Calculated properties

When La₆CoCl₁₀ in P1̄ is calculated with r2SCAN+rVV10, the net spin moment is 0.00 μ_B/atom.
We ran r2SCAN on SrGaSbO₅ in C2/c and found that its Vzz(Sr) is 12.7 ×10²¹ V/m², its η of the EFG at Sr is 0.12, its modulus of the strontium nuclear quadrupole coupling e²Qq/h is 94.0 MHz, its Sr NQR frequency ν_NQR (highest line) is 15.7 MHz, its Vzz(Ga) is 2.38 ×10²¹ V/m² and its η of the EFG at Ga is 0.76.
When IrPdCuSn in F4̄3m is calculated with r2SCAN, the intensity reflection coefficient at 450 nm is 42 %, the intensity reflection coefficient at 550 nm is 53 %, the intensity reflection coefficient at 633 nm is 53 % and the intensity reflection coefficient at 650 nm is 55 %.
When Cd4SeS3 in Pmn21 is calculated with r2SCAN+rVV10, the r2SCAN phonon thermal conductivity in the a direction at 300 K from Boltzmann transport theory is 5.96 W/m-K, the κph(300 K) parallel to b from the Peierls–Boltzmann equation at the r²SCAN level is 5.62 W/m-K, the c-axis lattice thermal conductivity at 300 K from the Boltzmann transport equation with r2SCAN is 5.97 W/m-K, the thermal-conductivity-weighted median phonon mean free path at 300 K from r2SCAN BTE calculations is 139.5 nm, the isotope-pure κph at T = 300 K, averaged over directions (BTE, r2SCAN) is 5.96 W/m-K and the four-phonon scattering fraction for heat-carrying modes at 300 K from the Boltzmann transport equation with r2SCAN is 35.5 %.
We ran r2SCAN on LaRuZn₃ in P2₁/m and found that its N(EF) is 0.46 per eV per atom.
When La₂Nb₂O₅S₂ in I4/mmm is calculated with r2SCAN, the elastic shear modulus is 54.8 GPa, the elastic modulus (E) is 144 GPa, the transverse contraction ratio is 0.32, the D_calc is 5.34 g/cm3, the incompressibility K is 128 GPa and the A^U is 0.95.
We ran r2SCAN on ZrNb3C4 in R-3m and found that its 4d orbital population per Zr atom (occupied states) is 2.8, its 4d orbital population per Nb atom (occupied states) is 3.8, its 2p orbital population per C atom (occupied states) is 3.3 and its DOS-weighted average of E − EF over occupied C 2p states is -4.12 eV.
When the point defect N_Ga in GaN is calculated with DD-RSH-CAM, the ZPL position for electron capture by a center of charge +2 is 2.46 eV and the mean phonon energy of the q → q − 1 electron-capture transition with q = +2 is 20 meV.
We ran r2SCAN with HSE06 band edges on the point defect Hᵢ in Al₂Si₂O₇ in C2/c (in the growth environment that most promotes this defect) and found that its formation energy in the +1 charge state with the Fermi level at the valence band maximum is -2.25 eV, its formation energy in the 0 charge state with the Fermi level at the valence band maximum is 3.42 eV and its formation energy in the -1 charge state with the Fermi level at the valence band maximum is 7.72 eV.
We ran r2SCAN+U on Ba₃CrZr₂O₉ in C2/m and found that its maximum integrated spin magnetization within an atomic sphere is 1.71 μB.
We ran r2SCAN+U shifted to the HSE06 gap on Mn₂FeGaO₆ in P1 and found that its refractive index at 589 nm in a direction 39° from the b axis is 2.50, its refractive index (589 nm, 33° from c) is 2.61 and its refractive index at 589 nm for light polarized at 6° to a is 2.92.
We ran r2SCAN on MgWPd₆ in P4/mmm and found that its elastic shear modulus is 92.0 GPa, its elastic modulus (E) is 238 GPa, its transverse contraction ratio is 0.29, its D_calc is 11.8 g/cm3, its incompressibility K is 190 GPa and its A^U is 0.55.
When D022 VPd₃ is calculated with r2SCAN, the net spin moment is 0.00 μ_B/atom.
When the hexagonal Ta₄AlC₃(0001)/cubic ZnSe(110) interface is calculated with r2SCAN+rVV10, the shortest film–substrate distance is 2.62 Å and the interface dipole potential step ΔV is 1.04 eV.
When the point defect In_W in 2H-WS₂ is calculated with HSE06 (remark: further charges may be stable), the (0/−1) CTL above the VBM is 0.45 eV and the (0/−1) CTL below the CBM is 1.14 eV.
We ran HSE06 on Ge₂Cu₃ZnO₆ in P4mm (remark: doubtful) and found that its largest atomic spin magnetic moment is 0.761 μB.